Simulation summary

## ZrTi2Ni9 (space group #166)
HSE06+SOC results
undoped a-axis Seebeck coefficient at room temperature: 1 μV/K
undoped a-axis Seebeck coefficient at 600 K: 9 μV/K
undoped a-axis Seebeck coefficient at 900 K: 21 μV/K
Sc (undoped, 300 K): -12 μV/K
Sc (undoped, 600 K): -6 μV/K
Sc (undoped, 900 K): 9 μV/K

## Ca3YIn12 (space group #123)
r2SCAN meta-GGA results
Vzz at the Y nucleus: -1.46 ×10²¹ V/m²
EFG asymmetry parameter η at the Y site: 0.00

## Nb4W3 (space group #166)
r2SCAN meta-GGA results
ρ: 12.95 g cm⁻³
E_compound − E_competing phases: 6 meV atom⁻¹
E_coh: 7.13 eV atom⁻¹
DOS at EF: 0.81 per eV per atom

## LaMgZr2 (space group #99)
r2SCAN meta-GGA results
La 5d contribution to N(EF) in states per eV per La atom: 1.20
La 4f contribution to N(EF) in states per eV per La atom: 0.20
Zr 4d contribution to N(EF) in states per eV per Zr atom: 1.07

## Cu2ZnSiSe2Te2 (space group Fmm2), +1% uniaxial strain along [001]
PET-OMAD-S (machine-learned potential) results
lowest ω_opt(Γ) (< 0 if imaginary): 55.61 cm^-1

## Y4Ni2Ru (space group C2/m)
r2SCAN meta-GGA results
ρλ product along the least favorable axis: 25.5 ×10⁻¹⁶ Ω m²

## MnP-type PtGe, (100) in-plane biaxial strain of -0.75%
HSE12s+SOC results
electronic DOS in a window of about ±0.2 eV centered on the Fermi energy: 0.199 states/eV per atom
E_strained − E_unstrained: 1.459 meV atom⁻¹
average in-plane normal stress (+ tensile, − compressive): -1.845 GPa

## Y3Rh7Cu2 (space group #166)
r2SCAN meta-GGA results
shear modulus of elasticity: 57.3 GPa
Young's modulus: 155 GPa
Poisson ratio: 0.35
ρ: 9.24 g cm⁻³
bulk modulus of elasticity: 169 GPa
universal anisotropy index A^U: 0.91